DFT-r2SCAN predicts that NdAg2Ge2 in I4/mmm (remark: without LO-TO splitting) has a top optical phonon of 262 cm-1.
DFT-r2SCAN predicts that Sr2CuO2F2 in I4/mmm (remark: without LO-TO splitting) has a top optical phonon of 473 cm-1.